YReNSeF2 (space group P-1); r2SCAN+rVV10; density: 7.01 g/cm³; energy above competing phases: 95 meV/atom; cohesive energy: 5.92 eV/atom
Gd2SiO4Te (space group Pbcm), temp. 600 K; DFT-r2SCAN; lattice thermal conductivity (a): 1.3 W/(m K); lattice thermal conductivity (b): 1.7 W/(m K); lattice thermal conductivity (c): 1.1 W/(m K)
1T-chromium disulfide; r2SCAN+rVV10; interband ε2 (3 eV): 11; interband ε2 (5 eV): 8.3
LiTlMgF6 (space group P42nm); DFT-r2SCAN; electrons per atom (filled shells, Tl 6s): 0.6; band centre from the valence band top (filled shells, Tl 6s): -4.53 eV; electrons per atom (filled shells, Tl 6p): 0.5; band centre from the valence band top (filled shells, Tl 6p): -2.40 eV; electrons per atom (filled shells, F 2p): 5.7; band centre from the valence band top (filled shells, F 2p): -1.43 eV
K2CeYTe4 (space group P2/m); r2SCAN+rVV10; energy of formation: -1.66 eV/atom
Ti4InSnC2 (space group P-6m2); DFT-r2SCAN; calculated band gap: 0.00 eV
Ag3As11 (space group Cm); r2SCAN+rVV10; energy of formation: 0.04 eV/atom
Rb2CdZnF6 (space group Fm-3m); DFT-PBEsol; volume: 15.4 Å³/atom
Hf2Ni2InSb (space group I-42d); DFT-r2SCAN; bulk modulus: 136 GPa
Gd3NiAlS7 (space group P63), temp. 600 K; DFT-r2SCAN; lattice thermal conductivity: 1.0 W/(m K); isotopically pure lattice thermal conductivity: 1.0 W/(m K); lattice thermal conductivity in 100 nm grains: 0.85 W/(m K); lattice thermal diffusivity: 0.53 mm²/s; isochoric heat capacity: 1.95 MJ/(m³ K); heat capacity weighted anharmonic linewidth percent of frequency: 4.6
Zn2AlO2(AsO4) (space group Pmn21); r2SCAN+rVV10; density: 5.31 g/cm³; energy above competing phases: 26 meV/atom; cohesive energy: 4.75 eV/atom
Ba2CaMgPt4Ga4 (space group C2/m); GAM (remark: doubtful: it includes the strain energy of another functional's geometry); energy of mixing from BaCaPt2Ga2 and BaMgPt2Ga2 in the P-3m1 structure: -2.757 meV/atom
NiTe2(0001) (P-3m1) deposited on HfZrO4(101) (P-1) [baddeleyite (-101)]; r2SCAN+rVV10 with HSE06 band edges (remark: this method failed a lab check: a barrier's change between two metals on one substrate); electron barrier: 2.55 eV; hole barrier: 2.81 eV
C4H10NO5Re (space group Pca21), P = 2 GPa; HSE06+D3 (remark: doubtful); mean electron mass: 7.66 m_e
Zn4SeS3 (space group R3m), electrons; HSE06 with spin–orbit coupling; highest power factor over relaxation time (300 K): 1.7 ×10¹⁰ W/(m K² s); highest power factor over relaxation time (600 K): 4.8 ×10¹⁰ W/(m K² s); highest power factor over relaxation time (900 K): 8.6 ×10¹⁰ W/(m K² s)
Sr2ZnSbAs (space group Cmc21); r2SCAN+rVV10; energy above hull: 2 meV/atom; cohesive energy: 3.37 eV/atom; density: 4.90 g/cm³; formation energy with spin-orbit coupling: -1.085 eV/atom
CrBe12 (space group I4/mmm); DFT-r2SCAN; percent change of axes for 1 percent of volume (a): 0.34; percent change of axes for 1 percent of volume (c): 0.32
C10H8CoN2S2(0 0 1) surface (space group C2/c), H (out of CHS) termination above H, C, CS (out of CHS) and C, from the bulk band edges; DFT-HSE06; surface ionization energy: 5.75 eV
C14H11F2N3S (space group P-1); r2SCAN+rVV10; electrons per atom (filled shells, C 2p): 2.7; band centre from the valence band top (filled shells, C 2p): -5.18 eV; electrons per atom (filled shells, H 1s): 0.7; band centre from the valence band top (filled shells, H 1s): -5.56 eV; electrons per atom (filled shells, N 2p): 3.5; band centre from the valence band top (filled shells, N 2p): -3.60 eV
Sc3Ru2Au (space group P4/mmm); vdW-DF3-opt1; volume: 16.8 Å³/atom
InxGa1−xAs (x = 0.25)–In0.25Al0.6875Ga0.0625As heterointerface, strained to InP (001); HSE06 with spin–orbit coupling; electron barrier from the first layer into the second: 0.702 eV; hole barrier from the first layer into the second: 0.388 eV; calculated first layer's gap: 0.609 eV; calculated second layer's gap: 1.699 eV
(FexRh1−x)2MnAl (x = 0.25) (space group Fm-3m), configurationally random alloy; DFT-r2SCAN; mean nearest neighbour distances (Fe–Mn): 2.57 Å; mean nearest neighbour distances (Fe–Al): 2.60 Å; mean nearest neighbour distances (Rh–Mn): 2.60 Å; mean nearest neighbour distances (Rh–Al): 2.59 Å
ZrNi3Zn9 (space group C2/m); DFT-r2SCAN; volume: 13.6 Å³/atom
Y5Pd4In (space group P4/mmm); DFT-r2SCAN; field gradient Vzz (In): -9.18 ×10²¹ V/m²; field gradient's asymmetry (In): 0.00; quadrupole coupling size (In): 171 MHz; highest NQR line (In): 28.6 MHz